Crystal, Space group, Functional, Result
Ba8CaTe3O18, P21/c, DFT-r2SCAN, volume of the conventional unit cell (Z = 2) 957.0 Å³; volume per atom 15.95 Å³
HfZrTi2O8, C222, PET-OMat-S (machine-learned potential), cell volume V (24 atoms) 313.0 Å³
Be2HgSSe2, Cmc21, DFT-r2SCAN, cell volume V 468.6 Å³; number of atoms in the cell 24; volume per atom 19.52 Å³
BiB4N4, R-3m, vdW-DF3-opt2, cell volume V (hexagonal axes) 761.4 Å³; number of atoms in the cell 54